Computed values

Formula; Symmetry; Theory; Result
Be2Os2Sr; I4/mmm; r²SCAN; "unit cell volume 176.4 Å³; number of formula units Z 2"
PbZrO4; I41/a; r²SCAN; "unit cell volume 292.1 Å³; number of atoms in the cell 24"
NaGdZnS3; Cmcm; PBE; "unit cell volume 560.6 Å³; number of formula units Z 4"
CSn; P6_3mc; PET-OMAD-S (machine-learned potential); unit cell volume (Z = 8) 255.0 Å³